{"compound": "AgCl₅Cs₂Mn", "space_group": "Cmc2₁", "method": "r2SCAN+U+rVV10", "5p orbital population per Cs atom (occupied states)": 6.0, "barycentre of the filled part of the Cs 5p band referenced to the valence band edge E_v [eV]": -6.53, "4d orbital population per Ag atom (occupied states)": 9.9, "barycentre of the filled part of the Ag 4d band referenced to the valence band edge E_v [eV]": -1.57, "3d orbital population per Mn atom (occupied states)": 5.2, "barycentre of the filled part of the Mn 3d band referenced to the valence band edge E_v [eV]": -2.93}
{"compound": "AlGaMg₂", "space_group": "P4/mmm", "method": "r²SCAN", "calculated energy gap [eV]": 0.00}
{"compound": "CoGe₂Li", "space_group": "Fm3̄m", "method": "r²SCAN", "crystallographic density D_x [g/cm^3]": 6.93, "E_hull (compound itself excluded from the hull) [meV/atom]": 165, "cohesive energy per atom [eV per atom]": 3.55, "density of states at the Fermi level [per eV per atom]": 0.37}
{"compound": "Fe₁₂Ge₃Ni", "space_group": "Pm3̄m", "method": "r²SCAN", "optical dielectric constant (real part, 633 nm)": 2.3, "imaginary relative permittivity (2nk) at 633 nm": 22}